- half-Heusler PtTiGe (space group F-43m, No. 216): r2SCAN meta-GGA (remark: signs depend on the cell's orientation) second-harmonic coefficient (d14) -13.0 pm/V
- CuPt-ordered GaAs0.5P0.5: r2SCAN meta-GGA (remark: signs depend on the cell's orientation) second-harmonic coefficient (d33) 74.6 pm/V, second-harmonic coefficient (d22) -53.1 pm/V, second-harmonic coefficient (d31) -38.0 pm/V
- Sm3NaGeS7 (space group P63, No. 173): r2SCAN meta-GGA (remark: signs depend on the cell's orientation) second-harmonic coefficient (d31) 2.95 pm/V, second-harmonic coefficient (d33) -0.06 pm/V
- BaCaZr2O6 (space group Imm2): r2SCAN meta-GGA (remark: signs depend on the cell's orientation) second-harmonic coefficient (d33) -3.12 pm/V, second-harmonic coefficient (d31) 1.28 pm/V, second-harmonic coefficient (d32) 0.92 pm/V
- ZrLaF7 (space group P21, No. 4): r2SCAN meta-GGA (remark: signs depend on the cell's orientation) second-harmonic coefficient (d22) -0.12 pm/V, second-harmonic coefficient (d14) 0.05 pm/V, second-harmonic coefficient (d16) 0.05 pm/V, second-harmonic coefficient (d23) 0.02 pm/V
- cubic CsClO4 (space group F-43m): r2SCAN meta-GGA (remark: signs depend on the cell's orientation) second-harmonic coefficient (d14) -0.33 pm/V
- ordered Mg0.25Zn0.75O (space group Cm, No. 8): r2SCAN meta-GGA (remark: signs depend on the cell's orientation) second-harmonic coefficient (d31) 6.20 pm/V, second-harmonic coefficient (d11) 4.82 pm/V, second-harmonic coefficient (d33) -4.63 pm/V, second-harmonic coefficient (d12) -4.17 pm/V, second-harmonic coefficient (d13) 1.48 pm/V, second-harmonic coefficient (d32) -0.69 pm/V
- Zn2AlO2N (space group Cmc21): r2SCAN meta-GGA (remark: signs depend on the cell's orientation) second-harmonic coefficient (d33) 5.72 pm/V, second-harmonic coefficient (d31) -1.53 pm/V, second-harmonic coefficient (d32) 0.28 pm/V